Simulation summary

Ta4Ir5Ga (space group C2/m)
functional: r2SCAN meta-GGA
volume of the unit cell: 621.6 Å³
number of formula units Z: 4
volume per atom: 15.54 Å³